Calculated properties

rhombohedral B2Co3Zr [R-3m, No. 166], tungsten substitutional on zirconium (site 1 of 2), substituted fraction x = 1/6 / PBEsol / substitution energy E_sub: 1.23 eV
orthorhombic Al3PtY4 [Pmm2, No. 25], iridium substitutional on platinum, substituted fraction x = 1/4 / optB88-vdW (remark: doubtful: it includes the strain energy of another functional's geometry) / substitution energy E_sub: 0.77 eV